Rb2KUBr6 (space group #12) was studied in r2SCAN+U, where its E_above_hull equals 36 meV per atom and its crystallographic density Dx equals 3.77 g/cm3.
Within DFT (r2SCAN), Sr2PdTiO6 (space group Fm-3m) is found to have an E_above_hull of 9 meV per atom, an atomisation energy per atom of 5.47 eV/atom and a crystallographic density Dx of 5.89 g/cm3.
C32H36Cl2N4O4Ru (space group #2) was studied in r2SCAN+rVV10, where its E_above_hull equals 177 meV per atom, its atomisation energy per atom equals 4.88 eV/atom and its crystallographic density Dx equals 1.61 g/cm3.
Within r2SCAN+rVV10, NaTmBr4 (space group P2/m) (remark: 4f levels left out) is found to have an E_above_hull of 18 meV per atom and a crystallographic density Dx of 4.61 g/cm3.
Within DFT (r2SCAN), Cs2LiFeH6 (space group #164) is found to have an E_above_hull of 0.0 meV per atom, an atomisation energy per atom of 2.44 eV/atom and a crystallographic density Dx of 3.48 g/cm3.
Tl4Nd3TmS8 (space group #166) was studied in r2SCAN+rVV10 (remark: 4f levels left out), where its E_above_hull equals 8 meV per atom, its crystallographic density Dx equals 6.45 g/cm3 and its heat of formation with spin-orbit effects included equals -1.654 eV/atom.
Within r2SCAN+rVV10, (ClF2)(BF4) (space group #14) is found to have an E_above_hull of 0.0 meV per atom, an atomisation energy per atom of 3.53 eV/atom and a crystallographic density Dx of 2.58 g/cm3.
C4H10N2O2 (space group #62) was studied in r2SCAN+rVV10, where its E_above_hull equals 68 meV per atom, its atomisation energy per atom equals 4.32 eV/atom and its crystallographic density Dx equals 1.19 g/cm3.
Within r2SCAN+rVV10, Pb5CdTe6 (space group C2/m) is found to have an E_above_hull of 27 meV per atom, an atomisation energy per atom of 3.12 eV/atom, a crystallographic density Dx of 8.02 g/cm3 and a heat of formation with spin-orbit effects included of -0.393 eV/atom.
Within DFT (r2SCAN), PdSeF6 (space group #148) is found to have an E_above_hull of 121 meV per atom, an atomisation energy per atom of 3.02 eV/atom and a crystallographic density Dx of 4.45 g/cm3.
Within DFT (r2SCAN), BaCe2ZnS5 (space group #140) is found to have an E_above_hull of 3 meV per atom, an atomisation energy per atom of 5.04 eV/atom and a crystallographic density Dx of 4.98 g/cm3.
Within r2SCAN+U+rVV10, LiTl2CrCl6 (space group #164) is found to have an E_above_hull of 0.0 meV per atom, a crystallographic density Dx of 4.76 g/cm3 and a heat of formation with spin-orbit effects included of -1.443 eV/atom.
Within DFT (r2SCAN), SrAg(HF2)F4 (space group P-1) is found to have an E_above_hull of 12 meV per atom, an atomisation energy per atom of 3.69 eV/atom and a crystallographic density Dx of 4.30 g/cm3.
Ba6Co11Ga2O26 (space group P-3m1) was studied in r2SCAN+U, where its E_above_hull equals 18 meV per atom and its crystallographic density Dx equals 6.38 g/cm3.
Within r2SCAN+rVV10, C16Cl6F4 (space group #14) is found to have an E_above_hull of 174 meV per atom, an atomisation energy per atom of 5.49 eV/atom and a crystallographic density Dx of 2.22 g/cm3.
Ag2NpO2(PO4)2 (space group #12) was studied in DFT (r2SCAN), where its E_above_hull equals 0.0 meV per atom, its atomisation energy per atom equals 4.99 eV/atom, its crystallographic density Dx equals 5.28 g/cm3 and its heat of formation with spin-orbit effects included equals -1.982 eV/atom.